La2Rh2Sb (P4/mbm, no. 127)
functional: r²SCAN
resistivity–mean free path product along the worst axis: 24.4 ×10⁻¹⁶ Ω m²

In3ScTe6Y2 (C2/m, no. 12)
functional: r2SCAN+rVV10
resistivity–mean free path product along the worst axis: 871 ×10⁻¹⁶ Ω m²

Pd4Pt4Sn (I4/mmm)
functional: r²SCAN
resistivity–mean free path product along the worst axis: 8.73 ×10⁻¹⁶ Ω m²

Au2LaPd (Cmcm, no. 63)
functional: r²SCAN
resistivity–mean free path product along the worst axis: 32.9 ×10⁻¹⁶ Ω m²

Rh3PtGa (C2/c)
functional: r²SCAN
resistivity–mean free path product along the worst axis: 17.1 ×10⁻¹⁶ Ω m²

Sc6PdP2S3 (C2/m)
functional: r²SCAN
resistivity–mean free path product along the worst axis: 37.9 ×10⁻¹⁶ Ω m²

Ba5Sn3 (I4/mcm, no. 140)
functional: r²SCAN
resistivity–mean free path product along the worst axis: 394 ×10⁻¹⁶ Ω m²

SbScSeY (R3m, no. 160)
functional: r2SCAN+rVV10
resistivity–mean free path product along the worst axis: 43.3 ×10⁻¹⁶ Ω m²
spin polarization of the current: -4 %

P4W5 (I4/m, no. 87)
functional: r²SCAN
resistivity–mean free path product along the worst axis: 38.9 ×10⁻¹⁶ Ω m²

Dy2MgGe2 (P4/mbm)
functional: r²SCAN
resistivity–mean free path product along the worst axis: 47.1 ×10⁻¹⁶ Ω m²

LaAuN (P4/nmm)
functional: r²SCAN
resistivity–mean free path product along the worst axis: 26.3 ×10⁻¹⁶ Ω m²

NiRuIn2 (P4/mmm)
functional: r²SCAN
resistivity–mean free path product along the worst axis: 18.0 ×10⁻¹⁶ Ω m²

GaNi5Sc6 (Cmmm, no. 65)
functional: r²SCAN
resistivity–mean free path product along the worst axis: 10.7 ×10⁻¹⁶ Ω m²

AgSe6Ti3 (R-3, no. 148)
functional: r²SCAN
resistivity–mean free path product along the worst axis: 169 ×10⁻¹⁶ Ω m²

InZr2 (C2/m, no. 12)
functional: r²SCAN
resistivity–mean free path product along the worst axis: 44.1 ×10⁻¹⁶ Ω m²

YZr3 (P63/mmc, no. 194)
functional: r²SCAN
resistivity–mean free path product along the worst axis: 44.8 ×10⁻¹⁶ Ω m²

Ba2CaO6Ta (C2/m, no. 12)
functional: r²SCAN
resistivity–mean free path product along the worst axis: 49.4 ×10⁻¹⁶ Ω m²
spin polarization of the current: -100 %

MgCoSn4 (I4/mcm)
functional: r²SCAN
resistivity–mean free path product along the worst axis: 26.1 ×10⁻¹⁶ Ω m²
spin polarization of the current: 63 %

PtRhY2 (Pmc21, no. 26)
functional: r²SCAN
resistivity–mean free path product along the worst axis: 22.9 ×10⁻¹⁶ Ω m²

Hf2AuGa3 (Cm)
functional: r²SCAN
resistivity–mean free path product along the worst axis: 22.1 ×10⁻¹⁶ Ω m²

Au7Cu5Sr (Imm2, no. 44)
functional: r²SCAN
resistivity–mean free path product along the worst axis: 19.4 ×10⁻¹⁶ Ω m²

Al5Mg2Pt3 (Cmc21, no. 36)
functional: r²SCAN
resistivity–mean free path product along the worst axis: 28.8 ×10⁻¹⁶ Ω m²

AuCTaTi2 (P4/mmm, no. 123)
functional: r²SCAN
resistivity–mean free path product along the worst axis: 19.5 ×10⁻¹⁶ Ω m²
spin polarization of the current: -9 %

Cu5IrMg6 (Cmmm, no. 65)
functional: r²SCAN
resistivity–mean free path product along the worst axis: 10.8 ×10⁻¹⁶ Ω m²

TeY2Zn2 (P-6m2, no. 187)
functional: r²SCAN
resistivity–mean free path product along the worst axis: 41.0 ×10⁻¹⁶ Ω m²

Ga2MgPt2Y (P-3m1, no. 164)
functional: r²SCAN
resistivity–mean free path product along the worst axis: 11.5 ×10⁻¹⁶ Ω m²

GaMn3V2 (Cmmm, no. 65)
functional: r²SCAN
resistivity–mean free path product along the worst axis: 18.6 ×10⁻¹⁶ Ω m²
spin polarization of the current: 85 %

Ta6MoIr (I4/mmm)
functional: r²SCAN
resistivity–mean free path product along the worst axis: 18.6 ×10⁻¹⁶ Ω m²

CaPd (Pnma, no. 62)
functional: r²SCAN
resistivity–mean free path product along the worst axis: 41.7 ×10⁻¹⁶ Ω m²

Pt3Zn2 (P4/mmm)
functional: r²SCAN
resistivity–mean free path product along the worst axis: 14.2 ×10⁻¹⁶ Ω m²

Co5Ni4Pt (P1, no. 1)
functional: r²SCAN
resistivity–mean free path product along the worst axis: 11.0 ×10⁻¹⁶ Ω m²
spin polarization of the current: 76 %

CuAgAu2 (P4/mmm)
functional: r²SCAN
resistivity–mean free path product along the worst axis: 10.6 ×10⁻¹⁶ Ω m²